Calculated properties

compound & symmetry & case & functional & result \\
\hline
CuGeP$_{2}$ & I$\bar{4}$2d & +2% equibiaxial strain in (001) & TASK & DOS near E$_{F}$ (about ±0.2 eV) 0.486 states/eV per atom \\
HfZr$_{2}$Ni$_{4}$Bi$_{4}$ & I$\bar{4}$2m & - & r2SCAN & C$_{11}$ 193 GPa; C$_{12}$ 62.5 GPa; C$_{13}$ 62.1 GPa; C$_{33}$ 188 GPa; C$_{44}$ 52.9 GPa; C$_{66}$ 58.9 GPa \\